| compound | space group | system | functional | remark | result |
|---|---|---|---|---|---|
| CaMnN2 | Fdd2 | double counting: following, bands: pbesol, kelvin: 600 | PBEsol+DMFT at 600 K | - | minimum of the magnetic-ion character at the VBM and at the CBM (DMFT, 0 if gapless or if the gap is set by a wide band) 0.00 % |
| RhAg2Au6 | Immm | - | PET-OMat-S (machine-learned potential) | - | compression modulus 132 GPa |
| monoclinic zirconium oxide | - | complex of calcium replacing zirconium and lanthanum replacing zirconium (Ca_{Zr}–La_{Zr}) | HSE06 | the host may rearrange around Ca_Zr–La_Zr(-1); the host may rearrange around Ca_Zr(0) | complex binding energy (Ca_{Zr}^{0} + La_{Zr}^{-} → (Ca_{Zr}-La_{Zr})^{-}, energy released on pairing) 0.72 eV |
| cubic AlTa7N8 | Fm-3m | - | r²SCAN | - | real part of the dielectric constant at a wavelength of 633 nm -25; imaginary part of the dielectric constant at a wavelength of 633 nm 13 |
| tetragonal Cs3FeCl5 | I4/mcm | - | r²SCAN+U+rVV10 | - | local magnetic moment on Fe 3.48 μB |
| cubic Nb3Co2Si | Fd-3m | - | r²SCAN | - | compression modulus 202 GPa |
| tetragonal Mg2CoIn8 | P4/mmm | - | r²SCAN | - | occupation n_3d per Co atom 8.0; occupied Co 3d band centre relative to EF -1.49 eV; occupation n_5s per In atom 1.2; occupied In 5s band centre relative to EF -5.30 eV; occupation n_5p per In atom 2.1; occupied In 5p band centre relative to EF -3.50 eV |
| rhombohedral PbSnTeSe | R3m | - | HSE06+D3 | - | calculated bandgap 0.2 eV |
| orthorhombic Sc6InGa2 | Immm | - | r²SCAN | - | shear modulus of elasticity 48.2 GPa; E-modulus 118 GPa; Poisson ratio (ν) 0.23; D_calc 4.35 g cm⁻³; bulk modulus B 71.9 GPa; universal anisotropy factor AU 0.20 |
| tetragonal BaTiN2 | I-42d | - | r²SCAN+D3(BJ) | - | E_f -1.5 eV per atom |
| Cu2MgSiS4 | I-42m | P on Si's site, in the growth that favours it most | r²SCAN with HSE06 band edges | - | formation energy for EF in the middle of the band gap 2.10 eV |
| cubic VFe2Ru | F-43m | - | r²SCAN | - | wavelength of the reflectance dip 610 nm; dip reflectance 55 % |
| Ti4Cu2Ga5 | P2/m | - | r²SCAN | - | DOS(EF) 0.60 per eV per atom |
| rhombohedral RbZnP3O9 | R32 | - | r²SCAN | - | shear modulus of elasticity 32.1 GPa; E-modulus 79.4 GPa; Poisson ratio (ν) 0.24; D_calc 2.88 g cm⁻³; bulk modulus B 48.9 GPa; universal anisotropy factor AU 0.76 |
| trigonal Cs3NaCd2F9 | P-3m1 | - | r²SCAN | - | magnetic ordering temperature in the mean-field approximation 209 K; Curie–Weiss temperature 207 K; magnon bandwidth 1570 meV |
| HfFe4Ir | F-43m | - | r²SCAN with spin–orbit coupling | - | Hf orbital magnetic moment (spin quantization axis along a) -0.038 μB; Fe orbital magnetic moment (spin quantization axis along a) 0.072 μB; Ir orbital magnetic moment (spin quantization axis along a) 0.152 μB |